We ran r2SCAN+rVV10 on melt-quenched amorphous Sn₂₃.₇Zn₁₄.₅O₆₁.₈ (remark: a learned potential made the glass; this method failed its lab check; its conductivities tend to be low) and found that its Allen-Feldman thermal conductivity at 300 K is 0.797 W/(m K) and its thermal diffusivity at 300 K is 0.313 mm²/s.

We ran r2SCAN+rVV10 on melt-quenched amorphous GeSiTeSe (atomic ratio Ge:Si:Te:Se = 12:21:38:29) (remark: a learned potential made the glass; this method failed its lab check; its conductivities tend to be low) and found that its Allen-Feldman thermal conductivity at 300 K is 0.118 W/(m K) and its thermal diffusivity at 300 K is 0.103 mm²/s.